Task: estimate the HSE06+D3 result for PrFe4P12 in Im-3 (remark: 4f moments left out).
Answer: spin contribution to the Fe magnetic moment 0.09 μB

Q: What does r2SCAN+U give for the (111) surface plane of AuCu3O2 in I4_132?
A: The surface ionization energy is 5.3 eV.

Q: What does AM05 give for 3C-SiC in F-43m?
A: The shear modulus (isotropic average) is 187 GPa, the isotropic Young's modulus is 437 GPa, the isotropic Poisson ratio ν is 0.170, the C11 is 389 GPa, the C12 is 137 GPa and the C13 is 137 GPa.
Measurements on it find a shear modulus of 168 GPa (β, single crystal, unrelaxed, resolved on {111}<110> slip system, from measured elastic constants), a Young's modulus of 460 GPa (β, single crystal, nanoindentation), a Poisson's ratio of 0.17 (β), a C11 of 395 GPa (3C, single crystal) and a C12 of 142 GPa (β, single crystal, 298 K).

Task: estimate the HSE06 hybrid DFT result for ordered CdS0.25Se0.75 in Pmm2.
Answer: V/N 28 Å^3/atom

Q: What does r2SCAN+rVV10 give for Ba2TiSe4 in P21/m?
A: The average second-order on-site IFC of Ba atoms is 58 N/m, the average second-order on-site IFC of Ti atoms is 282 N/m and the average second-order on-site IFC of Se atoms is 99 N/m.

Q: What does HSE06 hybrid DFT give for RbVO6S in P2_12_12_1?
A: The computed band gap is 3.1 eV.

Task: estimate the r2SCAN meta-GGA result for CaZn2Ti2O7 in Imm2 (at 300 K).
Answer: lattice thermal conductivity along the a axis 6.7 W/(m K), b-axis lattice thermal conductivity 4.4 W/(m K) and phonon thermal conductivity parallel to c 5.6 W/(m K)

Task: estimate the r2SCAN meta-GGA result for Ga2Al5As2Sb5 in R3m.
Answer: frequency of the lowest Γ-point optical mode (negative values denote imaginary frequencies) 31.19 1/cm

Q: What does r2SCAN meta-GGA give for Ga5VTi4 in P4/mmm?
A: The bulk elastic modulus is 121 GPa.

Task: estimate the r2SCAN+U result for V3O5F in Pmn2_1.
Answer: closest V–O contact distance 1.74 Å and closest V–F contact distance 2.07 Å

Task: estimate the r2SCAN+rVV10 result for YSiTe3 in P-1.
Answer: density 4.93 g cm⁻³, decomposition energy ΔE_d (compound minus competing phases) -21 meV/atom and E_coh 4.25 eV atom⁻¹

Task: estimate the r2SCAN meta-GGA result for Ni9RuGa2 in P4/mmm.
Answer: Curie transition temperature 670 K, magnetic transition temperature (MFA) 1060 K, asymptotic Curie temperature 949 K and width of the magnon spectrum 1050 meV

Q: What does r2SCAN with HSE06 band edges give for the Cu self-interstitial in Cu2S (copper(I) sulfide) in P4_32_12 (in the growth regime where the defect forms most readily)?
A: The midgap formation energy is 1.05 eV.

Q: What does PBEsol+DMFT at 600 K with a fixed double counting, paramagnetic give for Ba4Ir2O9 in P-3m1 (double counting: fixed, bands: pbesol, kelvin: 600)?
A: The charge gap of the paramagnetic DMFT solution is 0.0 eV, the m*/m_band (DMFT) is 2.09, the Sommerfeld parameter γ per f.u. in dynamical mean-field theory (DMFT) is 114.1 mJ/(mol K²), the largest PM-state long-lived site magnetic moment along one axis calculated with DMFT is 1.02 μB and the largest DMFT instantaneous local moment m_inst along the spin quantisation axis is 1.718 μB.

Task: estimate the r2SCAN meta-GGA result for In2Zn2Pd4Ba3 in P-3m1.
Answer: real relative permittivity (n² − k²) at 633 nm -7.4 and imaginary relative permittivity (2nk) at 633 nm 15

Q: What does r2SCAN meta-GGA give for the (11-1) surface plane of lanarkite-type dilead molybdate (top layer Pb, then O)?
A: The half the trace of the surface stress tensor (tensile positive) is 0.2 N/m.